Computed values

compound	space group	case	experimental value	theory	remark	result
Ta4GeB	P4/mcc	(102) surface	-	DFT (r2SCAN)	-	adsorption energy of whole H2O in r2SCAN -1.23 eV
V2MgO5	Cmcm, #63	-	-	DFT (r2SCAN)	-	magnetic moment 0.00 μB per atom
GaSbO3	Pcca	-	-	DFT (r2SCAN)	-	mean Bader basin volume (Ga) 8.4 Å³; mean Bader basin volume (Sb) 17.5 Å³; mean Bader basin volume (O) 13.7 Å³
Sr2NF	R3m, #160	-	-	r²SCAN shifted to the HSE06 gap	-	refractive index at long wavelengths 2.08; electronic permittivity 4.34; refractive index at 589 nm 2.23; birefringence at long wavelengths 0.059; birefringence at 589 nm 0.108; onset of direct absorption at 1 per μm 2.59 eV
NaAg2AuCl8	P2/m	-	-	r²SCAN+rVV10 shifted to the HSE06 gap	-	calculated onset above band gap 0.07 eV; onset of direct absorption at 10 per μm 1.69 eV; direct absorption at 589 nm 0.60 per μm; efficiency of an ideal solar cell 0.5 μm thick by direct absorption 22.4 %
Ba4MnGa2S6F4	Cmce	(201) surface, ending in S over Ba, from the bulk band edges	-	DFT (r2SCAN)	-	surface electron affinity 1.81 eV
Au4Pd2Hf	C2/m, #12	-	-	DFT (r2SCAN)	-	permittivity at 633 nm (ε1) 1.1; permittivity at 633 nm (ε2) 22
cubic Ti2C(100)/hexagonal LaSeF(10-10)	-	-	-	r²SCAN+rVV10	this method failed a lab check: work of separation	work of separation 0.91 J/m²
Zn23La6Ge	Fm-3m, #225	-	-	DFT (r2SCAN)	-	mean Bader basin volume (La) 22.5 Å³; mean Bader basin volume (Zn) 17.7 Å³; mean Bader basin volume (Ge) 29.4 Å³
hexagonal SrAgP(0001)/trigonal SnS2(0001)	-	-	-	r²SCAN+rVV10	-	work of separation 1.08 J/m²; shortest distance across 2.85 Å; interface dipole -3.04 eV
3C-AlN	-	electron carriers	-	r²SCAN with spin–orbit coupling	-	highest power factor over relaxation time (300 K) 7.9 ×10¹⁰ W/(m K² s); highest power factor over relaxation time (600 K) 22 ×10¹⁰ W/(m K² s); highest power factor over relaxation time (900 K) 40 ×10¹⁰ W/(m K² s)
tetradymite Bi2Te2S	-	-	-	r²SCAN+rVV10	-	rms displacement at 298 K (Bi, c) 0.133 Å; rms displacement at 298 K (Bi, perpendicular to c) 0.109 Å; rms displacement at 298 K (Te, c) 0.122 Å; rms displacement at 298 K (Te, perpendicular to c) 0.104 Å; rms displacement at 298 K (S, c) 0.116 Å; rms displacement at 298 K (S, perpendicular to c) 0.112 Å
Si2Se	Cmcm, #63	-	-	HSE06 with spin–orbit coupling	-	undoped Seebeck coefficient (c, 300 K) -673 μV/K; undoped Seebeck coefficient (c, 600 K) -371 μV/K; undoped Seebeck coefficient (c, 900 K) -266 μV/K
ZrSrF6	Fm-3m, #225	-	-	DFT (r2SCAN)	-	lowest optical phonon at the zone centre (negative if imaginary) 21.16 cm⁻¹; mean electronic relative permittivity 1.840; long-wavelength refractive index (mean over directions) 1.356; birefringence (extraordinary less ordinary index) 0.000
C15H11Br2CuN2O	P-1, #2	-	-	r²SCAN+rVV10	-	electrons per atom (filled shells, C 2p) 2.6; band centre from the valence band top (filled shells, C 2p) -6.06 eV; electrons per atom (filled shells, O 2p) 4.6; band centre from the valence band top (filled shells, O 2p) -5.05 eV; electrons per atom (filled shells, Br 4p) 5.3; band centre from the valence band top (filled shells, Br 4p) -3.31 eV
C7H9BO3	P21/c	-	-	r²SCAN+rVV10	-	distance to the next valence band 0.00 eV
CsMnO4	Pnma	-	-	DFT (r2SCAN)	-	elastic constant (C44) 2.9 GPa; elastic constant (C55) 8.0 GPa; elastic constant (C66) 9.5 GPa
PbKRbS2	C2/m, #12	-	-	r²SCAN+rVV10	-	electron mass (along b) 0.22 m_e; electron mass (at 13° from [101]) 3.1 m_e; electron mass (at 10° from [10−1]) 5.3 m_e
Zr2YN3	P-3m1, #164	-	-	DFT (r2SCAN)	-	reflectance (450 nm) 11 %; reflectance (550 nm) 80 %; reflectance (633 nm) 87 %; reflectance (650 nm) 88 %
BiBaAs	C2/m, #12	-	-	r²SCAN+rVV10	-	calculated band gap 0.00 eV
Ga3Ru4Ti2	P-3m1, #164	-	-	DFT (r2SCAN)	-	unscreened plasma energy of free electrons 2.67 eV; least unscreened plasma energy over polarisations 2.61 eV; lowest plasmon 19.57 eV; sunlight absorbed by an opaque piece 45 %; daylight through a 10 nm film 11 %; width of hyperbolic range 0.00 eV
AgAl7	Pmmm	-	-	PET-OMAD-S (machine-learned potential)	-	lowest optical phonon at the zone centre (negative if imaginary) 72.51 cm⁻¹
Sn5CaSe6	C2/m, #12	-	-	r²SCAN+rVV10	has imaginary modes; without LO-TO splitting	highest zone-center phonon 190 cm⁻¹
CuAlF4	P21/c	-	-	hybrid DFT (HSE06)	-	volume 13.5 Å³ per atom
Ga2ZnO4	Imma, #74	vacant gallium site (VGa), site 4e at 0 0.25 0.63	-	r²SCAN with HSE06 band edges	-	unpaired electrons (charge -2) 1; unpaired electrons (charge -3) 0.00
BiHo3K4Te8	R-3m, #166	neutral vacant tellurium site (VTe), site 18h at 0.16 0.84 0.1, Te-rich	-	r²SCAN+rVV10	-	unrelaxed formation energy 3.81 eV; change of net moment without 4f moments 0.0 μB
Pd8As2S	C2/m, #12	-	-	DFT (r2SCAN)	-	width of hyperbolic range 0.00 eV; mean interband ε2 from 800 to 2500 nm 37
Ba2GeTe2Se2	P21/m	Te on Se's site, in the growth that favours it most	-	r²SCAN+rVV10 with HSE06 band edges	-	formation energy with Fermi level at valence band top (charge +1) 0.37 eV; formation energy with Fermi level at valence band top (charge 0) 0.38 eV; formation energy with Fermi level at valence band top (charge -2) 3.61 eV
InAuTi(100) surface	F-43m, #216	terminated by Au over TiIn, from the bulk band edges	-	hybrid DFT (HSE06)	-	surface ionization energy 4.92 eV
Ca2CdSe3	Immm	-	-	r²SCAN+D3(BJ)-ATM	doubtful	hole mass (harmonic mean over directions) 0.500 m_e
U2(C2O4)F6·2H2O	C2/c, #15	-	-	r²SCAN+U	-	electrons per atom (filled shells, C 2p) 1.8; band centre from the valence band top (filled shells, C 2p) -7.19 eV; electrons per atom (filled shells, O 2p) 4.7; band centre from the valence band top (filled shells, O 2p) -4.37 eV; electrons per atom (filled shells, F 2p) 5.5; band centre from the valence band top (filled shells, F 2p) -4.41 eV
cinnabar-type HgSe	P3221, #154	-	HgSe (zinc blende, F-43m): hole mass = 0.78 m_e (single value)	r²SCAN+rVV10	-	electron density of states mass 0.60 m_e; effective density of conduction states at 300 K 1.2e+19 per cm³; distance to the next conduction band 1.88 eV; hole mass 1.5 m_e; hole density of states mass 3.8 m_e; effective density of valence states at 300 K 1.9e+20 per cm³